Simulation summary

| formula | space group | case | functional | remark | result | observed |
|---|---|---|---|---|---|---|
| tetragonal Co3Si (100) | I4/mmm, No. 139 | 3.5-Å-thick slab | GGA-PBEsol | - | theoretical bandgap 0.00 eV | bulk Co3Si (phase not stated): band gap 0 eV (metallic, no gap) |
| hcp palladium | - | - | r²SCAN | metallic, and in good metals electrons carry most of the heat | κe (Wiedemann–Franz, 300 K) 47 W/(m K); B/G 3.55; speed of longitudinal sound waves 4.62 km/s; shear-wave speed cs 2.09 km/s; vm 2.36 km/s; θD 284 K; minimum lattice thermal conductivity 0.80 W/(m K) | Pd (Fm-3m): Debye temperature 273 K (bulk value, not surface); Pd (cubic, Fm-3m): longitudinal speed of sound 4.64 km/s (0 K); Pd (fcc, Fm-3m): transverse speed of sound 1900 m/s |
| ErMoO4F | P21/c | Dy on Er's site, in the growth that favours it most | r²SCAN with HSE06 band edges | - | formation energy ΔEf with the Fermi level at the center of the bandgap -0.01 eV | - |
| tetragonal Sc3HfCu2 | P4mm, No. 99 | - | r²SCAN | - | density of states at the Fermi level 0.96 per eV per atom | - |
| tetragonal YIr2Ge2 | P4/nmm, No. 129 | - | r²SCAN | - | theoretical bandgap 0.00 eV | - |
| monoclinic Cu2HgGeTe3S | Cm, No. 8 | - | r²SCAN+rVV10 | - | bulk elastic modulus 59 GPa | - |
| orthorhombic boron oxide | Pbca, No. 61 | temperature: 300, bands: hse06, carriers: electrons, doping: 19 | phonons at Γ and the response to a field (r²SCAN) | - | static dielectric constant εs (AMSET input) 7.4; effective energy of the polar optical phonons 96 meV | - |
| B3 aluminum antimonide | - | H interstitial | HSE | - | E(+/-) - E_VBM 0.75 eV; E_CBM - E(+/-) 1.01 eV | - |